{"formula": "SnPtS2TeSe", "sg": "C2/m", "xc": "r2SCAN+D3(BJ)", "cell volume V [Å³]": 579.1, "number of formula units Z": 4, "volume per atom [Å³]": 24.13}
{"formula": "CuAgAl₁₀", "sg": "C2/m, No. 12", "xc": "optPBE-vdW", "cell volume (Z = 2) [Å³]": 392.6}
{"formula": "Ni2Ge2P", "sg": "P21/m", "xc": "DFT-PBEsol", "unit cell volume (10 atoms) [Å³]": 142.9}
{"formula": "Pa2CrSi2", "sg": "Cmcm", "xc": "DFT (r2SCAN)", "unit cell volume [Å³]": 397.6, "number of formula units Z": 4, "volume per atom [Å³]": 19.88}